Calculated properties

* Zr2Ti2Zn (C2/c): r2SCAN meta-GGA mean Bader basin volume (Zr) 20.3 Å³, mean Bader basin volume (Ti) 16.0 Å³, mean Bader basin volume (Zn) 21.9 Å³
* RuAg3 (P-6m2, hexagonal): DFT (PBEsol) density 11.21 g/cm³, mean distance to the nearest neighbour 2.767 Å, lattice constant a 2.767 Å, lattice constant c 9.483 Å, mean distance from the Ag site to its 12 nearest neighbours 2.820 Å
* scheelite LuNbO4 (I4_1/a, tetragonal), ε_biax = +2.4% in the (001) plane, all other strains zero: HSE06 hybrid DFT (remark: doubtful: two programs disagree under PBEsol) energy relative to the unstrained cell 15.79 meV/atom
* Ta6VAl (Pm-3, cubic): r2SCAN meta-GGA field gradient Vzz (Ta) 28.4 ×10²¹ V/m², field gradient's asymmetry (Ta) 0.71, quadrupole coupling size (Ta) 2179 MHz, highest NQR line (Ta) 442 MHz, field gradient Vzz (V) 0.00 ×10²¹ V/m², field gradient Vzz (Al) 0.00 ×10²¹ V/m²
* Co2Se2BrCl (Pmm2, orthorhombic): r²SCAN+rVV10 formation energy -0.49 eV/atom
* LiCaBi (Pnma, orthorhombic): r²SCAN+rVV10 mean phonon frequency (Li) 304 cm-1, mean phonon frequency (Ca) 148 cm-1, mean phonon frequency (Bi) 72 cm-1
* vertical PdSe2/PtS2 heterostructure of monolayers: HSE06 with r²SCAN's spin-orbit shift theoretical lower sheet's gap 2.62 eV, theoretical upper sheet's gap 2.25 eV
* Hf2Ti3ZnB8 (R-3m, rhombohedral): r2SCAN meta-GGA net magnetic moment 0.00 μB/atom
* Zr3Pd2Al4 (C2/m, monoclinic): r2SCAN meta-GGA field gradient Vzz (Pd) 4.39 ×10²¹ V/m², field gradient's asymmetry (Pd) 0.32, quadrupole coupling size (Pd) 70.0 MHz, highest NQR line (Pd) 20.6 MHz
* LaB6 (Pm-3m, cubic): BEEF-vdW elastic constant C33 469 GPa, elastic constant C44 90.6 GPa, elastic constant C66 90.6 GPa; vs observed: C44 = 90.1 GPa (single crystal, 300 K, sound velocity)
* UIr2Si2 (P4/nmm): r2SCAN meta-GGA states at the Fermi level per eV per atom of its element (U 6d) 0.50, states at the Fermi level per eV per atom of its element (U 5f) 1.62, states at the Fermi level per eV per atom of its element (Ir 5d) 0.25, states at the Fermi level per eV per atom of its element (Si 3p) 0.19
* YZrNi4 (F-43m): r2SCAN meta-GGA absorption of a small sphere in water (400 to 700 nm) 14 μm²/μm³, absorption of a small sphere in water (700 to 1350 nm) 3.1 μm²/μm³
* Na2LiGaP2 (Cmce, orthorhombic): r2SCAN meta-GGA energy above hull 0.0 meV/atom, cohesive energy 2.90 eV/atom, density 2.71 g/cm³
* Y6WO12 (R-3): r2SCAN meta-GGA gap slope with pressure -12.1 meV/GPa, theoretical gap slope with log volume 1.89 eV, theoretical least direct gap slope with log volume 2.00 eV, hydrostatic bulk modulus 156 GPa
* PtTi6N4 (Cmcm): r2SCAN meta-GGA mean Bader charge (Pt) -2.17 e, mean Bader charge (Ti) 1.60 e, mean Bader charge (N) -1.86 e
* Pb2CdSeTe2(010) surface (Imm2, orthorhombic), film thickness 12.4 Å: r2SCAN meta-GGA surface energy 0.15 J/m2
* LaInS3 (P2_1/m, monoclinic): r²SCAN shifted to the HSE06 gap refractive index at long wavelengths 2.62, electronic permittivity 6.86, refractive index at 589 nm 2.84, birefringence at long wavelengths 0.092, birefringence at 589 nm 0.142, onset of direct absorption at 1 per μm 2.36 eV
* LiRuF6 (R-3, rhombohedral): r2SCAN meta-GGA bulk modulus 19 GPa
* inverse spinel MgGa2O4 (P4_122, tetragonal), Ga vacancy, 4b position, fractional coordinates 0.5, 0.24, 0: HSE06 hybrid DFT transition level above valence band (-2/-3) 2.57 eV, transition level below conduction band (-2/-3) 2.18 eV
* Sr2NCl3 (C2/m, monoclinic): HSE06 hybrid DFT theoretical band gap 2.08 eV
* PtCu2Zn(111) surface (P4/mmm, tetragonal), top layer PtCu2Zn, then PtCu2Zn: r2SCAN meta-GGA work function 4.91 eV
* WP4O12 (C2/c, monoclinic): r²SCAN+U Curie Weiss temperature -7.2 K
* CaAs3 (C2/m, monoclinic): HSE06 hybrid DFT lowest optical phonon at the zone centre (negative if imaginary) 36.10 cm⁻¹
* PbLa3I3 (I4132): r²SCAN+rVV10 reflectance (450 nm) 23 %, reflectance (550 nm) 27 %, reflectance (633 nm) 24 %, reflectance (650 nm) 23 %